First-principles data

Task: estimate the phonons at Γ and the response to a field (r2SCAN+rVV10) result for tetragonal PbTiO3 (P4mm) (temperature: 300, carriers: holes, doping: 19).
Answer: static permittivity, as AMSET was given it 68.9 and polar phonon's effective energy 62 meV

Q: What does phonons at Γ and the response to a field (r2SCAN+rVV10) give for Ca2MgTe2I2 (R-3m) (temperature: 300, carriers: holes, doping: 19)?
A: The static permittivity, as AMSET was given it is 9.5 and the polar phonon's effective energy is 29 meV.

Q: What does phonons at Γ and the response to a field (r2SCAN) give for CsCuO2 (Cmcm)?
A: The static permittivity, as AMSET was given it is 6.9 and the polar phonon's effective energy is 20 meV.

Q: What does phonons at Γ and the response to a field (PBEsol) give for Ho2SeS2 (Immm)?
A: The static permittivity, as AMSET was given it is 15.0 and the polar phonon's effective energy is 31 meV.

Task: estimate the phonons at Γ and the response to a field (r2SCAN) result for CaO (P63/mmc) (temperature: 300, bands: hse06, carriers: holes, doping: 19).
Answer: static permittivity, as AMSET was given it 13.7 and polar phonon's effective energy 70 meV

Q: What does phonons at Γ and the response to a field (r2SCAN+rVV10) give for CaSnTe2 (R-3m) (temperature: 300, carriers: holes, doping: 19)?
A: The static permittivity, as AMSET was given it is 38.4 and the polar phonon's effective energy is 18 meV.

Q: What does phonons at Γ and the response to a field (r2SCAN) give for wurtzite ZnS (temperature: 300, bands: hse06, carriers: holes, doping: 19)?
A: The static permittivity, as AMSET was given it is 8.4 and the polar phonon's effective energy is 42 meV.

Task: estimate the phonons at Γ and the response to a field (r2SCAN+rVV10) result for GaAlS2 (P3m1) (temperature: 300, bands: hse06, carriers: holes, doping: 19).
Answer: static permittivity, as AMSET was given it 7.6 and polar phonon's effective energy 49 meV

Q: What does phonons at Γ and the response to a field (r2SCAN) give for ZnBe4S5 (Cmc21) (temperature: 300, bands: hse06, carriers: holes, doping: 19)?
A: The static permittivity, as AMSET was given it is 7.5 and the polar phonon's effective energy is 61 meV.

Q: What does phonons at Γ and the response to a field (r2SCAN+rVV10) give for Lu2MgSe4 (R-3m) (temperature: 300, bands: hse06, carriers: holes, doping: 19)?
A: The static permittivity, as AMSET was given it is 13.6 and the polar phonon's effective energy is 28 meV.

Task: estimate the phonons at Γ and the response to a field (r2SCAN+rVV10) result for KSbTe2 (R-3m) (temperature: 300, carriers: holes, doping: 19).
Answer: static permittivity, as AMSET was given it 49.2 and polar phonon's effective energy 19 meV